First-principles data

Within r2SCAN+rVV10, TiCl4·5H2O [C2/c] is found to have a shortest O–H distance of 0.97 Å, a shortest Ti–O distance of 2.02 Å, a shortest H–Cl distance of 2.23 Å and a shortest Ti–Cl distance of 2.29 Å.
Cu4NbPd [F-43m] was studied in r²SCAN, where its Nb 4d orbital occupancy per atom equals 4.4, its niobium 4d band centre (filled states only, Fermi level at zero) equals -2.77 eV, its Pd 4d orbital occupancy per atom equals 9.3, its palladium 4d band centre (filled states only, Fermi level at zero) equals -3.44 eV, its Cu 3d orbital occupancy per atom equals 9.7 and its copper 3d band centre (filled states only, Fermi level at zero) equals -3.38 eV.
Electrons in AsSe2 [C2/m] was studied in r2SCAN + SOC (remark: The undoped crystal's own electrons and holes change the coefficient by 10 μV/K or more up to 10¹⁹ per cm³ at 900 K, and the second set's often at heavier doping and lower temperature too. Those values hang on the gap, and on giving electrons and holes the same relaxation time. r2SCAN usually makes a gap too narrow. HSE06 gives these bands a gap of 1.08 eV), where its maximum S²σ/τ at 300 K for abs(S) ≥ 100 μV/K equals 5.4 ×10¹⁰ W/(m K² s) and its maximum S²σ/τ at 600 K for abs(S) ≥ 100 μV/K equals 17 ×10¹⁰ W/(m K² s).
Within HSE, Br4I2K2Mn [C2/m] is found to have a magnitude of the largest Mn magnetic moment within atomic spheres of 3.77 Bohr magnetons and a magnitude of the largest I magnetic moment within atomic spheres of 0.16 Bohr magnetons.
Within r²SCAN, Li4O4Tc [P-1] is found to have a highest spin moment in any atom-centred sphere of 1.28 Bohr magnetons.
A vacancy on the Pd sublattice in MgO6Pd2Pt [Cmmm] (in equilibrium with the phases into which the crystal would decompose) was studied in r2SCAN with HSE06 band edges (remark: further charges may be stable), where its formation energy with the Fermi level at midgap equals 4.18 eV.
Within r2SCAN+rVV10, MnSe6Ta2 [C2/m] is found to have a layer thickness between outermost atomic planes of 3.41 Å, a monolayer strain on release from the crystal of 0.0 %, a d_interlayer (bulk) of 6.09 Å and a shortest distance between atoms in adjacent layers of 3.48 Å.
Within r²SCAN, CN3Ti4 [P-3m1] is found to have an E_f of -1.57 eV/atom.
LaIrSn2 [Cmcm] was studied in r²SCAN, where its shortest Ir–Sn distance equals 2.56 Å and its shortest La–Sn distance equals 3.43 Å.
Within r²SCAN, GaIrMnZn [F-43m] is found to have a Bader partial charge averaged over Mn sites of 0.73 e, a Bader partial charge averaged over Ir sites of -1.40 e, a Bader partial charge averaged over Zn sites of 0.31 e and a Bader partial charge averaged over Ga sites of 0.36 e.
NdVO3 [P-1] was studied in r2SCAN+U, where its average electron effective mass equals 13.00 m0.
GaMn2Pd5 [Pbam] was studied in r2SCAN + SOC, where its spin magnetization equals 0.92 T.